DFT results

In1 S4 Sb1 [No. 10] by rev-vdW-DF2 → unit cell volume (6 atoms) 137.3 Å³
Cu1 Ge1 Li1 [No. 194] by r2SCAN → volume of the unit cell 83.34 Å³, number of formula units Z 2
Al1 B4 Cr3 [No. 47] by r2SCAN → conventional cell volume 69.84 Å³, number of atoms in the cell 8
ordered Mg₀.₅Cd₀.₂₅Zn₀.₂₅O [No. 6] by PBEsol → cell volume V (8 atoms) 103.0 Å³, volume per atom 12.88 Å³
ordered In₀.₇₅Ga₀.₂₅P [No. 217] by PBEsol → volume of the unit cell 308.7 Å³, number of atoms in the cell 16
Co3 Ir3 Ti2 [No. 166] by HSE06 → volume of the conventional unit cell (hexagonal axes, 24 atoms) 307.1 Å³
TiTaCu2 [Pmm2] by RPBE → volume of the conventional unit cell 61.60 Å³, number of formula units Z 1
Al5BN6 [R3] by r2SCAN+rVV10 → cell volume (hexagonal axes, Z = 3) 343.4 Å³, volume per atom 9.538 Å³
Ta4AlGe [I422] by r2SCAN → unit-cell volume 202.1 Å³, number of atoms in the cell 12, volume per atom 16.84 Å³
Cu1 Ru1 Ti1 [No. 107] by r2SCAN → cell volume V 82.82 Å³, number of formula units Z 2
TaC [P3m1] by rVV10 → unit cell volume 76.67 Å³, number of atoms in the cell 6
Bi3 Lu1 O6 [No. 146] by r2SCAN+rVV10 → volume of the unit cell (hexagonal axes, 30 atoms) 458.7 Å³
Be2 Cd2 S1 Te3 [No. 115] by r2SCAN → unit cell volume 208.1 Å³, number of formula units Z 1, volume per atom 26.01 Å³
Cd1 In5 [No. 123] by LDA → volume of the conventional unit cell (6 atoms) 144.5 Å³, volume per atom 24.08 Å³
Sb2 Sc3 Se1 [No. 71] by r2SCAN+rVV10 → cell volume 282.0 Å³, number of formula units Z 2
Ga4 Ir1 Ru2 Sr1 [No. 166] by r2SCAN → cell volume V (hexagonal axes) 427.4 Å³, number of formula units Z 3, volume per atom 17.81 Å³